First-principles data

Calculations on the (10-1) surface of Sm(IO3)3 (P21/c) with DFT (r2SCAN) yield a surface energy per unit area of 0.4 J m-2.
With DFT (r2SCAN), we obtain for the (10-10) surface of Ti5Si3B (P63/mcm) (ending in Si over Ti) a surface energy per unit area of 2.1 J m-2.
Calculations on the β-cristobalite-type GeO2(1 1 0) surface (I-42d, no. 122) (film thickness 5.4 Å) with DFT-LDA (remark: doubtful: it includes the strain energy of another functional's geometry) yield a surface energy per unit area of 1.6 J m-2.
Calculations on the Sc2Ag2Al(1 1 0) surface (Cmmm, no. 65) (film thickness 8.4 Å) with vdW-DF3-opt1 (remark: doubtful: it includes the strain energy of another functional's geometry) yield a surface energy per unit area of 1.6 J m-2.
Calculations on the CaIn5Pb2(1 1 2) surface (P4/mmm, no. 123) with DFT (r2SCAN) yield a surface energy per unit area of 0.4 J m-2.
Calculations on the Sc6Au5(1 1 2) surface (Immm, no. 71) with DFT (r2SCAN) yield a surface energy per unit area of 1.3 J m-2.
With DFT (r2SCAN), we obtain for the Y3ZnIn2(11-21) surface (P-3m1, no. 164) (remark: perhaps lowered by a distortion) a surface energy per unit area of 1.1 J m-2.
With DFT (r2SCAN), we obtain for the Ni7B3(10-12) surface (P63mc, no. 186) (spin-restricted) a surface energy per unit area of 2.4 J m-2.
Calculations on the (110) surface of CePt (Cmcm) (ending in Ce over Pt) with DFT (r2SCAN) yield a surface energy per unit area of 1.2 J m-2.
Calculations on the RhNi3Al4(1 1 0) surface (P4/mmm, no. 123) (film thickness 6.1 Å) with DFT (PBEsol) yield a surface energy per unit area of 1.9 J m-2.
With DFT (r2SCAN), we obtain for the (100) surface of Nb12O29 (C2/m) (ending in half a plane of O over Nb, O, half a plane of O, Nb, O, O, half a plane of O and Nb) a surface energy per unit area of 1.1 J m-2.
Calculations on the HgSnBi2(1 0 1) surface (Pmmn, no. 59) with r2SCAN+rVV10 (remark: perhaps lowered by a distortion) yield a surface energy per unit area of 0.5 J m-2.